First-principles data

Within hybrid DFT (HSE06), C15H15ClO6 (space group No. 4) is found to have a computed smallest direct gap of 5.30 eV and a computed SOC-corrected band gap of 5.29 eV. Within hybrid DFT (HSE06), BaCaSiO4 (space group No. 62) is found to have a computed smallest direct gap of 6.08 eV. As2O3 (space group P321) was studied in HSE06+D3, where its computed smallest direct gap equals 4.79 eV, its ρ equals 3.71 g/cm³ and its formation energy with respect to competing phases equals 82 meV atom⁻¹. As measured, As2O3 (arsenolite, Fd-3m) has a density of 3.89 g/cm³ (molecular As4O6 form). As measured, As2O3 (monoclinic, P21/c) has a band gap of 4.0 eV. Cs2GeBr2Cl4 (space group No. 139) was studied in r2SCAN+rVV10, where its computed smallest direct gap equals 1.79 eV.